Formula, Space group, Method, Remark, Result
La3Cd2As6, C2/m, r2SCAN meta-GGA, -, unit-cell volume (Z = 4) 1094 Å³
Cr4SeTe3, P4mm, PBE+D3(BJ), not the ground state, unit cell volume 161.9 Å³; number of formula units Z 1
CoNb2Rh, C2/m, r²SCAN+rVV10, -, volume of the unit cell (16 atoms) 236.4 Å³; volume per atom 14.77 Å³
hcp scandium, P63/mmc, MACE-MPA-0 (machine-learned potential), -, cell volume V 48.63 Å³; number of atoms in the cell 2